When Tb₂Mg (space group I4/mmm, no. 139) is calculated with DFT (r2SCAN), the reflectivity (450 nm) is 61 %, the reflectivity (550 nm) is 58 %, the reflectivity (633 nm) is 53 % and the reflectivity (650 nm) is 53 %.

We ran DFT (r2SCAN) on BaPd2Au (space group R-3m) and found that its reflectivity (450 nm) is 43 %, its reflectivity (550 nm) is 47 %, its reflectivity (633 nm) is 49 % and its reflectivity (650 nm) is 50 %.

When Ni₂RhSn₄ (space group R3̄m, no. 166) is calculated with DFT (r2SCAN), the reflectivity (450 nm) is 55 %, the reflectivity (550 nm) is 52 %, the reflectivity (633 nm) is 52 % and the reflectivity (650 nm) is 51 %.

We ran DFT (r2SCAN) on ordered NiSe₀.₅S₀.₅ (space group Cmm2, no. 35) and found that its reflectivity (450 nm) is 45 %, its reflectivity (550 nm) is 46 %, its reflectivity (633 nm) is 55 % and its reflectivity (650 nm) is 59 %.

When CaAuInGa (space group C2/m, no. 12) is calculated with DFT (r2SCAN), the reflectivity (450 nm) is 61 %, the reflectivity (550 nm) is 56 %, the reflectivity (633 nm) is 57 % and the reflectivity (650 nm) is 57 %.

When Cu₆ZnSn (space group P6̄m2, no. 187) is calculated with DFT (r2SCAN), the reflectivity (450 nm) is 52 %, the reflectivity (550 nm) is 55 %, the reflectivity (633 nm) is 78 % and the reflectivity (650 nm) is 81 %.

We ran DFT (r2SCAN) on MgCu2-type EuAl₂ and found that its reflectivity (450 nm) is 58 %, its reflectivity (550 nm) is 55 %, its reflectivity (633 nm) is 56 % and its reflectivity (650 nm) is 57 %.

When Y2Fe (space group I4/mmm) is calculated with r2SCAN+rVV10, the reflectivity (450 nm) is 44 %, the reflectivity (550 nm) is 53 %, the reflectivity (633 nm) is 54 % and the reflectivity (650 nm) is 54 %.

We ran DFT (r2SCAN) on LaScNi₂Si₂ (space group P3̄m1, no. 164) and found that its reflectivity (450 nm) is 44 %, its reflectivity (550 nm) is 42 %, its reflectivity (633 nm) is 44 % and its reflectivity (650 nm) is 46 %.

We ran DFT (r2SCAN) on Zr₂Mo₃Ir (space group P6₃/mmc, no. 194) and found that its reflectivity (450 nm) is 59 %, its reflectivity (550 nm) is 57 %, its reflectivity (633 nm) is 60 % and its reflectivity (650 nm) is 61 %.

When AuSb2 (space group Pa-3) is calculated with DFT (r2SCAN), the reflectivity (450 nm) is 65 %, the reflectivity (550 nm) is 62 %, the reflectivity (633 nm) is 63 % and the reflectivity (650 nm) is 63 %.

We ran DFT (r2SCAN) on YCoIn₅ (space group P4/mmm, no. 123) and found that its reflectivity (450 nm) is 62 %, its reflectivity (550 nm) is 66 %, its reflectivity (633 nm) is 61 % and its reflectivity (650 nm) is 59 %.

When Mg₃TaRh₄ (space group R3̄m, no. 166) is calculated with DFT (r2SCAN), the reflectivity (450 nm) is 51 %, the reflectivity (550 nm) is 49 %, the reflectivity (633 nm) is 55 % and the reflectivity (650 nm) is 56 %.

We ran DFT (r2SCAN) on ScPd₅ (space group P6̄2m, no. 189) and found that its reflectivity (450 nm) is 53 %, its reflectivity (550 nm) is 60 %, its reflectivity (633 nm) is 62 % and its reflectivity (650 nm) is 62 %.

When Sr₂RhGa₃ (space group P6₃/mmc, no. 194) is calculated with DFT (r2SCAN), the reflectivity (450 nm) is 48 %, the reflectivity (550 nm) is 49 %, the reflectivity (633 nm) is 51 % and the reflectivity (650 nm) is 52 %.

We ran DFT (r2SCAN) on TaV₅ (space group P6₃/mmc, no. 194) and found that its reflectivity (450 nm) is 59 %, its reflectivity (550 nm) is 66 %, its reflectivity (633 nm) is 65 % and its reflectivity (650 nm) is 64 %.